Computed values

We ran HSE06 on Pt3Au2Cu in P-3m1 and found that its unit-cell volume (6 atoms) is 92.50 Å³ and its volume per atom is 15.42 Å³.